{"compound": "Zn2PN3 (100) (Cmc2_1)/GdGaO3 (110) (Pnma) junction", "method": "r2SCAN+rVV10", "separation work [J/m2]": 1.66, "shortest nearest-neighbor distance across the interface [angstrom]": 1.99, "interface dipole potential step ΔV [eV]": 0.67}
{"compound": "Ir (111) (Fm-3m)/Ir3Si (101) (I4/mcm) junction", "method": "r2SCAN+rVV10", "separation work [J/m2]": 5.12, "shortest nearest-neighbor distance across the interface [angstrom]": 2.58, "ΔΦ (Ir relative to Ir3Si) [eV]": 0.481}
{"compound": "Pm-3m MgPd(100) on P4/nmm Ba2OTe(001), fit 2", "method": "r2SCAN+rVV10", "remark": "this method failed a lab check: work of separation", "separation work [J/m2]": 1.11}
{"compound": "Ar (100) (Fm-3m)/CuInS2 (101) (I-42d) junction", "method": "r2SCAN+rVV10", "separation work [J/m2]": 0.116, "shortest nearest-neighbor distance across the interface [angstrom]": 3.36, "interface dipole potential step ΔV [eV]": -0.276}
{"compound": "TiAl (110) (P4/mmm)/PtSi (011) (Pnma) junction, lattice match 2", "method": "r2SCAN+rVV10", "separation work [J/m2]": 2.85, "shortest nearest-neighbor distance across the interface [angstrom]": 2.40, "ΔΦ (TiAl relative to PtSi) [eV]": -0.904}
{"compound": "Ir (111) (Fm-3m)/CaGe2O5 (010) (P-1) junction", "method": "r2SCAN+rVV10", "remark": "this method failed a lab check: work of separation", "separation work [J/m2]": 1.04}
{"compound": "Im-3m Ta(110) on I4/mcm Ta2Ni(110)", "method": "r2SCAN+rVV10", "separation work [J/m2]": 5.17, "shortest nearest-neighbor distance across the interface [angstrom]": 2.64, "ΔΦ (Ta relative to Ta2Ni) [eV]": 1.01}
{"compound": "AlInN2 (010) (Pmc2_1) [wurtzite (10-10)]/LaN (100) (Fm-3m) junction", "method": "r2SCAN+rVV10", "separation work [J/m2]": 1.48, "shortest nearest-neighbor distance across the interface [angstrom]": 2.24, "interface dipole potential step ΔV [eV]": 1.45}
{"compound": "LiAlGe (110) (F-43m)/Ba4Ta2O9 (10-10) (P6_3/m) junction", "method": "r2SCAN+rVV10", "separation work [J/m2]": 0.78, "shortest nearest-neighbor distance across the interface [angstrom]": 1.81, "interface dipole potential step ΔV [eV]": 2.57}
{"compound": "I4/mmm NbGa3(112) on Fm-3m Cu(110), fit 2", "method": "r2SCAN+rVV10", "separation work [J/m2]": 3.00, "shortest nearest-neighbor distance across the interface [angstrom]": 2.36, "ΔΦ (NbGa3 relative to Cu) [eV]": -0.218}
{"compound": "F-43m GaP(110) on P42/mnm MgF2(100)", "method": "r2SCAN+rVV10", "separation work [J/m2]": 0.30, "shortest nearest-neighbor distance across the interface [angstrom]": 2.05, "interface dipole potential step ΔV [eV]": -0.29}
{"compound": "TiC (100) (Fm-3m)/Ta2Se3 (10-1) (P2_1/m) junction", "method": "r2SCAN+rVV10", "separation work [J/m2]": 0.537, "shortest nearest-neighbor distance across the interface [angstrom]": 2.85, "ΔΦ (TiC relative to Ta2Se3) [eV]": 0.0544}
{"compound": "NiCl2 (0001) (R-3m)/Ag2BaS2 (0001) (P-3m1) junction", "method": "r2SCAN+rVV10", "separation work [J/m2]": 0.36, "shortest nearest-neighbor distance across the interface [angstrom]": 2.98, "interface dipole potential step ΔV [eV]": -0.08}
{"compound": "KF (100) (Fm-3m)/BN (110) (F-43m) junction", "method": "r2SCAN+rVV10", "separation work [J/m2]": 0.709, "shortest nearest-neighbor distance across the interface [angstrom]": 1.52, "interface dipole potential step ΔV [eV]": -4.19}
{"compound": "Pt (111) (Fm-3m)/Tc (10-11) (P6_3/mmc) junction, lattice match 3", "method": "r2SCAN+rVV10", "separation work [J/m2]": 5.95, "shortest nearest-neighbor distance across the interface [angstrom]": 2.68, "ΔΦ (Pt relative to Tc) [eV]": 1.03}
{"compound": "Sc2C (01-11) (P-3m1)/SrZnF4 (101) (I4_1/a) junction", "method": "r2SCAN+rVV10", "remark": "this method failed a lab check: work of separation", "separation work [J/m2]": 2.36}